r2SCAN meta-GGA gives BaC₂N₂S₂ in No. 15 a cell volume V of 611.5 Å³, a number of formula units Z of 4 and a volume per atom of 21.84 Å³.
r²SCAN+rVV10 gives BiGaGe₂Te₅ in No. 156 a unit cell volume of 261.6 Å³ and a number of atoms in the cell of 9.
r2SCAN meta-GGA predicts that Ag₂Ca₃Zn₉ in No. 71 has a volume of the unit cell (28 atoms) of 518.8 Å³.
MACE-MPA-0 (machine-learned potential) gives Br₂Li₄NNa in No. 166 a cell volume (hexagonal axes) of 400.0 Å³, a number of atoms in the cell of 24 and a volume per atom of 16.67 Å³.
MACE-MPA-0 (machine-learned potential) predicts that HfSe₈TiZr₂ in No. 25 has a unit cell volume of 272.6 Å³ and a number of formula units Z of 1.
SevenNet-l3i5 (machine-learned potential) gives KLiNbO₆Ta in No. 146 a volume of the unit cell (hexagonal axes) of 389.4 Å³ and a number of formula units Z of 3.
DFT (PBEsol) predicts that Ce₃Ge₂Pt₄Si₂ in No. 71 has a unit cell volume (22 atoms) of 419.4 Å³.
DFT (PBE) gives In2AlSb3 in I-4m2 a unit cell volume of 406.9 Å³, a number of formula units Z of 2 and a volume per atom of 33.91 Å³.
DFT (PBEsol) predicts that As₄AuBa₄LiPt₂ in No. 44 has a cell volume V of 616.0 Å³ and a number of atoms in the cell of 24.
r²SCAN+rVV10 predicts that GaH₆N in No. 160 has a unit cell volume (hexagonal axes) of 229.2 Å³ and a number of formula units Z of 3.
DFT (PBEsol) predicts that Ge₄Ru in No. 152 has a unit-cell volume of 256.5 Å³ and a number of atoms in the cell of 15.
DFT (PBEsol) predicts that Ti5Ta in P6/mmm has a unit-cell volume of 100.1 Å³ and a number of atoms in the cell of 6.
DFT (PBE) predicts that Ba₂CrNbO₆ in No. 225 has a cell volume V of 529.2 Å³, a number of formula units Z of 4 and a volume per atom of 13.23 Å³.
r2SCAN meta-GGA gives CClN₂Sm in No. 11 a unit cell volume of 148.9 Å³ and a number of atoms in the cell of 10.
r²SCAN+rVV10 gives MnNiSi in No. 62 a conventional cell volume of 142.3 Å³ and a number of atoms in the cell of 12.
DFT (PBEsol) gives CdP₂Si chalcopyrite a unit cell volume of 335.2 Å³ and a number of formula units Z of 4.
rVV10 predicts that CdCu₂HfO₄ in No. 99 has a unit-cell volume (8 atoms) of 102.3 Å³.
r2SCAN meta-GGA gives Ba₂In₆MgNi in No. 166 a unit-cell volume (hexagonal axes) of 867.3 Å³ and a number of atoms in the cell of 30.
DFT (PBEsol) gives AlAs₂Ga in No. 26 a volume of the unit cell of 182.0 Å³ and a number of formula units Z of 2.
MACE-MPA-0 (machine-learned potential) gives Hf3ZrC2Te2 in P3m1 a cell volume V of 140.5 Å³, a number of formula units Z of 1 and a volume per atom of 17.56 Å³.
r2SCAN meta-GGA predicts that Pt10LiPdAg4 in Cmmm has a cell volume V (32 atoms) of 495.9 Å³ and a volume per atom of 15.50 Å³.
SOGGA gives BaGeSi in No. 38 a volume of the conventional unit cell of 152.1 Å³ and a number of atoms in the cell of 6.
optB88-vdW predicts that F in No. 14 has a volume of the conventional unit cell (4 atoms) of 53.31 Å³.
r2SCAN meta-GGA predicts that AgGaSe₄Zn₂ in No. 82 has a cell volume V of 380.3 Å³ and a number of atoms in the cell of 16.